r2SCAN, harmonic run on Mn2NZn [Cmcm] finished: high-to-low edge ratio of the lowest-lying vibrational band gap at the r2SCAN level (1 if no gap opens) = 1.11, zero-point vibrational energy (ZPVE) from the r2SCAN meta-GGA = 49.5 meV/atom, phonon entropy at 298 K calculated with r2SCAN = 99.2 J/(mol K), r2SCAN harmonic volumetric specific heat at 298 K = 2.999 MJ/(m³·K)
r2SCAN, harmonic run on Al2Ca2Dy2NiO11Sr2 [C2/m] finished: high-to-low edge ratio of the lowest-lying vibrational band gap at the r2SCAN level (1 if no gap opens) = 1.02, zero-point vibrational energy (ZPVE) from the r2SCAN meta-GGA = 63.5 meV/atom, phonon entropy at 298 K calculated with r2SCAN = 404 J/(mol K)
r2SCAN, harmonic run on BiO19Sb7 [Pc] finished: high-to-low edge ratio of the lowest-lying vibrational band gap at the r2SCAN level (1 if no gap opens) = 1, zero-point vibrational energy (ZPVE) from the r2SCAN meta-GGA = 72.9 meV/atom, phonon entropy at 298 K calculated with r2SCAN = 483 J/(mol K)
r2SCAN, harmonic run on Sc2Mo3O12 [Pbcn] finished: high-to-low edge ratio of the lowest-lying vibrational band gap at the r2SCAN level (1 if no gap opens) = 1.05, zero-point vibrational energy (ZPVE) from the r2SCAN meta-GGA = 71.5 meV/atom, phonon entropy at 298 K calculated with r2SCAN = 377 J/(mol K)